Task: estimate the r²SCAN result for TlNa2 [#20].
Answer: states at the Fermi level 0.14 per eV per atom

Q: What does r²SCAN give for MnCoAs2 [Pnnm]?
A: The electrons per atom (filled shells, Mn 3d) is 5.6, the band centre from the Fermi level (filled shells, Mn 3d) is -3.33 eV, the electrons per atom (filled shells, Co 3d) is 7.9, the band centre from the Fermi level (filled shells, Co 3d) is -2.03 eV, the electrons per atom (filled shells, As 4s) is 1.7 and the band centre from the Fermi level (filled shells, As 4s) is -11.55 eV.